- Ho(OH)3 [P63/m], electrons: hybrid DFT (HSE06) S (300 K, doping 1e+18 cm⁻³) -418 μV K⁻¹, S (300 K, doping 1e+19 cm⁻³) -227 μV K⁻¹, S (300 K, doping 1e+20 cm⁻³) -76 μV K⁻¹
- C<sub>6</sub>H<sub>5</sub>NO<sub>7</sub>PbS [#2], n-type conduction: HSE06 with spin–orbit coupling (remark: The electrons are so heavy that they may hop rather than move in bands, which the calculation assumes) S (300 K, doping 1e+18 cm⁻³) -688 μV K⁻¹, S (300 K, doping 1e+19 cm⁻³) -489 μV K⁻¹, S (300 K, doping 1e+20 cm⁻³) -291 μV K⁻¹, S (300 K, doping 1e+21 cm⁻³) -93 μV K⁻¹
- Ca2NI [P63/mmc], holes: HSE06 with spin–orbit coupling S (300 K, doping 1e+18 cm⁻³) 419 μV K⁻¹, S (300 K, doping 1e+19 cm⁻³) 228 μV K⁻¹, S (300 K, doping 1e+20 cm⁻³) 82 μV K⁻¹, S (300 K, doping 1e+21 cm⁻³) 69 μV K⁻¹
- La2MgHfO6 [P21/c], electrons: r²SCAN with spin–orbit coupling S (300 K, doping 1e+18 cm⁻³) -721 μV K⁻¹, S (300 K, doping 1e+19 cm⁻³) -522 μV K⁻¹, S (300 K, doping 1e+20 cm⁻³) -325 μV K⁻¹, S (300 K, doping 1e+21 cm⁻³) -132 μV K⁻¹
- alpha-CdCrO<sub>4</sub>, n-type conduction: HSE06 with spin–orbit coupling S (300 K, doping 1e+18 cm⁻³) -651 μV K⁻¹, S (300 K, doping 1e+19 cm⁻³) -453 μV K⁻¹, S (300 K, doping 1e+20 cm⁻³) -259 μV K⁻¹, S (300 K, doping 1e+21 cm⁻³) -106 μV K⁻¹
- BiScS<sub>3</sub> [#161], n-type conduction: r²SCAN with spin–orbit coupling (remark: The undoped crystal's own electrons and holes change the coefficient by 10 μV/K or more up to 10¹⁸ per cm³ at 900 K, and the second set's often at heavier doping and lower temperature too. Those values hang on the gap, and on giving electrons and holes the same relaxation time. r2SCAN usually makes a gap too narrow. HSE06 gives these bands a gap of 1.61 eV) S (300 K, doping 1e+18 cm⁻³) -532 μV K⁻¹, S (300 K, doping 1e+19 cm⁻³) -334 μV K⁻¹, S (300 K, doping 1e+20 cm⁻³) -144 μV K⁻¹, S (300 K, doping 1e+21 cm⁻³) -54 μV K⁻¹
- YScTeO6 [P-31c], electrons: r²SCAN with spin–orbit coupling S (300 K, doping 1e+18 cm⁻³) -655 μV K⁻¹, S (300 K, doping 1e+19 cm⁻³) -457 μV K⁻¹, S (300 K, doping 1e+20 cm⁻³) -263 μV K⁻¹, S (300 K, doping 1e+21 cm⁻³) -100 μV K⁻¹
- ZrIrBi [#216], n-type conduction: HSE06 with spin–orbit coupling S (300 K, doping 1e+18 cm⁻³) -242 μV K⁻¹, S (300 K, doping 1e+19 cm⁻³) -91 μV K⁻¹, S (300 K, doping 1e+20 cm⁻³) -31 μV K⁻¹
- Ca<sub>2</sub>AgTaO<sub>6</sub> [#11], free holes: r²SCAN with spin–orbit coupling (remark: The undoped crystal's own electrons and holes change the coefficient by 10 μV/K or more up to 10¹⁸ per cm³ at 600 K and up to 10¹⁹ at 900 K, and the second set's often at heavier doping and lower temperature too. Those values, of which some even have their sign reversed, hang on the gap, and on giving electrons and holes the same relaxation time. r2SCAN usually makes a gap too narrow. HSE06 gives these bands a gap of 1.67 eV) S (300 K, doping 1e+18 cm⁻³) 700 μV K⁻¹, S (300 K, doping 1e+19 cm⁻³) 503 μV K⁻¹, S (300 K, doping 1e+20 cm⁻³) 310 μV K⁻¹, S (300 K, doping 1e+21 cm⁻³) 139 μV K⁻¹
- ordered CdSnSb<sub>1.5</sub>P<sub>0.5</sub> [#5], n-type conduction: HSE06 with spin–orbit coupling S (300 K, doping 1e+18 cm⁻³) -101 μV K⁻¹, S (300 K, doping 1e+19 cm⁻³) -38 μV K⁻¹
- β-ZrSi [Cmcm], electrons: r²SCAN with spin–orbit coupling (remark: The undoped crystal's own electrons and holes change the coefficient by 10 μV/K or more up to 10²¹ per cm³ at 300 K, up to 10²¹ at 600 K and up to 10²¹ at 900 K, and the second set's often at heavier doping and lower temperature too. Those values hang on the overlap, and on giving electrons and holes the same relaxation time. HSE06 gives these bands no gap) S (300 K, doping 1e+18 cm⁻³) -12 μV K⁻¹, S (300 K, doping 1e+19 cm⁻³) -12 μV K⁻¹, S (300 K, doping 1e+20 cm⁻³) -12 μV K⁻¹, S (300 K, doping 1e+21 cm⁻³) -11 μV K⁻¹
- PtP2O6 [Pmna], electrons: r²SCAN with spin–orbit coupling S (300 K, doping 1e+18 cm⁻³) -719 μV K⁻¹, S (300 K, doping 1e+19 cm⁻³) -521 μV K⁻¹, S (300 K, doping 1e+20 cm⁻³) -324 μV K⁻¹, S (300 K, doping 1e+21 cm⁻³) -134 μV K⁻¹